stannite copper zinc tin sulphide, zinc vacancy (V_Zn); r2SCAN with HSE06 band edges (remark: further charges may be stable); unpaired electron count at charge -1 1; unpaired electron count at charge -2 0.00
chalcopyrite cadmium tin diarsenide (I-42d), arsenic vacancy (V_As); r2SCAN+rVV10 with HSE06 band edges (remark: further charges may be stable); unpaired electron count at charge 0 1